First-principles data

Q: What does DFT (PBEsol) give for monoclinic Hf2In2O7 (No. 12)?
A: The mean distance from In to its 6 nearest neighbours is 2.211 Å.